Calculated properties

HSE06 + SOC predicts that Al$_{0.625}$In$_{0.375}$N/Ga$_{0.8125}$In$_{0.1875}$N (substrate: GaN(0001)) has a computed first layer's gap of 2.795 eV and a computed second layer's gap of 2.385 eV.
HSE06 + SOC predicts that Al$_{0.75}$In$_{0.25}$N/Ga$_{0.9375}$Al$_{0.0625}$N (substrate: GaN(0001)) has a computed first layer's gap of 3.569 eV and a computed second layer's gap of 3.346 eV.